Calculated properties

Crystal & Symmetry & Method & Remark & Magnetic moment [μB/formula unit] \\
\hline
BaTbCuS₃ (barium terbium copper sulfide) & No. 63 & r2SCAN+rVV10 & 4f moments left out & 0.00 \\
Y6Sc7Te8Se6 & R-3 & r2SCAN meta-GGA & - & 0.00 \\